Computed values

compound, space group, functional, DOS at the Fermi level [per eV per atom]
americium magnesium hydride AmMgH4, "Cmc21, no. 36", r2SCAN, 0.074
lanthanum manganese rhodium silicide LaMnRhSi2, "I-4m2, no. 119", r2SCAN, 0.41
lithium copper tin oxide Li3Cu4SnO8, "C2/m, no. 12", r2SCAN, 0.11
intermetallic V11Fe, "Immm, no. 71", r2SCAN, 1.20
Ba2SrMg9, R-3m, r2SCAN, 0.74
HfTaNb2, Fm-3m, r2SCAN, 1.67
Y2Ta2C3, C2/m, r2SCAN, 0.35
Pd3InP, P1, r2SCAN, 0.25
erbium nickel boride ErNi2B2, "C2/c, no. 15", r2SCAN, 0.45
barium indium nitride Ba4InN, "Cmcm, no. 63", r2SCAN+rVV10, 0.62
Nb2RuSi2, C2/m, r2SCAN, 0.39
intermetallic BaMg2Al, "Cmcm, no. 63", r2SCAN, 0.60
YbRh3C, Pm-3m, r2SCAN, 1.44
scandium silicide ScSi2, "I41/amd, no. 141", r2SCAN, 0.40
SrPd4SnP2, P4/mmm, r2SCAN, 0.39
hafnium manganese antimonide HfMnSb2, "P-3m1, no. 164", r2SCAN, 0.38